{"compound": "monoclinic CrCoSiP", "space_group": "P2₁", "method": "r²SCAN", "shear elastic modulus [GPa]": 112, "modulus of elasticity in tension [GPa]": 274}
{"compound": "rhombohedral Mg₃TeO₆", "space_group": "R3̄", "method": "r²SCAN", "mean atomic volume [Å^3/atom]": 11}
{"compound": "triclinic TlTiCl₃", "space_group": "P1̄", "method": "r2SCAN+U", "calculated direct band gap [eV]": 2.01}
{"compound": "tetragonal NaDyPb₂", "space_group": "I4/mmm", "method": "r²SCAN", "theoretical density [g/cc]": 9.14, "density of states at the Fermi energy [per eV per atom]": 0.344}
{"compound": "Li3Ni7Zn2B6", "space_group": "C222", "method": "r²SCAN", "theoretical density [g/cc]": 5.89, "atomization energy per atom [eV per atom]": 4.61, "density of states at the Fermi energy [per eV per atom]": 0.263}
{"compound": "Y3CS2", "space_group": "P-3m1", "method": "PBEsol", "intrinsic resistivity at 300 K [μΩ-cm]": 22}
{"compound": "CsCl-type MgAu", "system": "[001] axis strained uniaxially by -2.4%", "method": "PBE", "lowest Γ-point phonon frequency excluding acoustic modes (imaginary reported as negative) [1/cm]": 202.2}
{"compound": "B2 TiTc", "method": "the RPA on formation and cohesion (on PBEsol's orbitals)", "remark": "from hcp Ti", "RPA formation energy [eV per atom]": -0.46}